| Formula | Symmetry | Theory | Result |
|---|---|---|---|
| monoclinic Ag₂Br₉K₃Pu | C2/m, no. 12 | r2SCAN+U | ωp 0.64 eV; √⟨v_F²⟩ 1.16 ×10⁵ m/s; ρ·λ 161 ×10⁻¹⁶ Ω m²; minimum plasma energy ħω_p 0.47 eV; maximum plasma frequency 0.74 eV; ρλ along the most favorable axis 124 ×10⁻¹⁶ Ω m² |
| orthorhombic InMg₆Zn₆ | Immm, no. 71 | r2SCAN | ωp 6.94 eV; √⟨v_F²⟩ 9.92 ×10⁵ m/s; ρ·λ 10.8 ×10⁻¹⁶ Ω m²; minimum plasma energy ħω_p 6.55 eV; maximum plasma frequency 7.23 eV; ρλ along the most favorable axis 10.0 ×10⁻¹⁶ Ω m² |
| rhombohedral TiZn₈Zr₃ | R3m, no. 160 | r2SCAN | ωp 3.58 eV; √⟨v_F²⟩ 4.34 ×10⁵ m/s; ρ·λ 17.5 ×10⁻¹⁶ Ω m²; minimum plasma energy ħω_p 3.51 eV; maximum plasma frequency 3.62 eV; ρλ along the most favorable axis 17.1 ×10⁻¹⁶ Ω m² |
| Cu2GeTe4 | I-42m | r2SCAN+rVV10 | ωp 3.57 eV; √⟨v_F²⟩ 4.86 ×10⁵ m/s; ρ·λ 20.5 ×10⁻¹⁶ Ω m²; minimum plasma energy ħω_p 3.43 eV; maximum plasma frequency 3.83 eV; ρλ along the most favorable axis 18.5 ×10⁻¹⁶ Ω m² |
| rhombohedral Ag₈LaTe₆ | R3̄, no. 148 | r2SCAN+rVV10 | ωp 1.86 eV; √⟨v_F²⟩ 3.06 ×10⁵ m/s; ρ·λ 47.7 ×10⁻¹⁶ Ω m²; minimum plasma energy ħω_p 1.51 eV; maximum plasma frequency 2.01 eV; ρλ along the most favorable axis 42.3 ×10⁻¹⁶ Ω m² |
| tetragonal InTi₂Zr₂ | I4/mmm, no. 139 | r2SCAN | ωp 3.71 eV; √⟨v_F²⟩ 3.19 ×10⁵ m/s; ρ·λ 13.1 ×10⁻¹⁶ Ω m²; minimum plasma energy ħω_p 3.36 eV; maximum plasma frequency 3.87 eV; ρλ along the most favorable axis 10.9 ×10⁻¹⁶ Ω m² |
| monoclinic AgBa₈Pd₂Rh | P2/m, no. 10 | r2SCAN | ωp 1.44 eV; √⟨v_F²⟩ 3.31 ×10⁵ m/s; ρ·λ 83.2 ×10⁻¹⁶ Ω m²; minimum plasma energy ħω_p 1.20 eV; maximum plasma frequency 1.63 eV; ρλ along the most favorable axis 64.3 ×10⁻¹⁶ Ω m² |
| cubic MgPd₄Y | F4̄3m, no. 216 | r2SCAN | ωp 4.23 eV; √⟨v_F²⟩ 5.51 ×10⁵ m/s; ρ·λ 15.8 ×10⁻¹⁶ Ω m² |
| TiV3S8 | P63mc | r2SCAN | ωp 0.62 eV; √⟨v_F²⟩ 1.41 ×10⁵ m/s; ρ·λ 246 ×10⁻¹⁶ Ω m²; minimum plasma energy ħω_p 0.47 eV; maximum plasma frequency 0.85 eV; ρλ along the most favorable axis 173 ×10⁻¹⁶ Ω m² |
| rhombohedral AuS₂Ti | R3̄m, no. 166 | r2SCAN | ωp 3.73 eV; √⟨v_F²⟩ 4.97 ×10⁵ m/s; ρ·λ 17.9 ×10⁻¹⁶ Ω m²; minimum plasma energy ħω_p 3.60 eV; maximum plasma frequency 3.98 eV; ρλ along the most favorable axis 17.7 ×10⁻¹⁶ Ω m² |
| monoclinic Au₁₁CaSn | C2/m, no. 12 | r2SCAN | ωp 5.02 eV; √⟨v_F²⟩ 8.51 ×10⁵ m/s; ρ·λ 17.5 ×10⁻¹⁶ Ω m²; minimum plasma energy ħω_p 4.54 eV; maximum plasma frequency 5.35 eV; ρλ along the most favorable axis 15.6 ×10⁻¹⁶ Ω m² |
| Rb2HgBr | Cmcm | r2SCAN+rVV10 | ωp 2.59 eV; √⟨v_F²⟩ 5.06 ×10⁵ m/s; ρ·λ 41.6 ×10⁻¹⁶ Ω m²; minimum plasma energy ħω_p 0.60 eV; maximum plasma frequency 3.71 eV; ρλ along the most favorable axis 21.9 ×10⁻¹⁶ Ω m² |